formula & functional & remark & result \\
\hline
Fm-3m Al(100) on R-3m Ba3Nb2O8(01-12) & r2SCAN+rVV10 & this method failed a lab check: work of separation & work of separation 0.765 J/m² \\
cubic ZnS(100) on α-Bi2Ti4O11(100) & r2SCAN+rVV10 & - & work of separation 0.37 J/m²; shortest distance across 1.98 Å; interface dipole 0.70 eV \\